{"formula": "LaTeBr", "sg": "P4/nmm", "xc": "r2SCAN+D4", "density [g cm⁻³]": 6.25, "signed distance to the hull of all other phases (positive above) [meV/atom]": 29}
{"formula": "AlTi", "sg": "P6₃/mmc, hexagonal", "xc": "PBEsol", "density [g cm⁻³]": 3.812, "⟨d_NN⟩ [Å]": 2.832, "cell length a [Å]": 2.861, "length of lattice vector c [Å]": 9.200, "average Ti-site bond length (12 nearest neighbors) [Å]": 2.846, "measured": "AlTi (γ, P4/mmm): density 3.7 g/cm³"}
{"formula": "cubic antiperovskite Li₃OCl", "xc": "r2SCAN+rVV10", "density [g cm⁻³]": 2.13, "signed distance to the hull of all other phases (positive above) [meV/atom]": 24, "cohesive energy per atom [eV per atom]": 3.83}
{"formula": "Sn2P2S6", "sg": "C2/c", "xc": "r2SCAN+rVV10", "density [g cm⁻³]": 3.28, "cohesive energy per atom [eV per atom]": 3.66, "measured": "Sn2P2S6 (monoclinic, second modification): density 3.57 g/cm³ (X-ray density)"}